Within PBE0, monoclinic SrAuO<sub>2</sub> (space group C2/m, No. 12) is found to have a static permittivity of 13.0.

Ge vacancy in Hg2GeO4 (space group Fddd) (in equilibrium with the phases into which the crystal would decompose) was studied in r²SCAN+rVV10 with HSE06 band edges (remark: further charges may be stable), where its formation energy with Fermi level at valence band top (charge -3) equals 12.06 eV.